[r²SCAN] YMg2Pd9 (P4/mmm): EFG tensor eigenvalue V_zz for Y = -0.84 ×10²¹ V/m², EFG asymmetry (Y) = 0.00, EFG tensor eigenvalue V_zz for Mg = -0.09 ×10²¹ V/m², EFG asymmetry (Mg) = 0.00, modulus of the magnesium nuclear quadrupole coupling e²Qq/h = 0.423 MHz, highest Mg NQR frequency = 0.127 MHz
[r²SCAN] Sr2CuS3 (Immm): ΔH_f = -1.66 eV per atom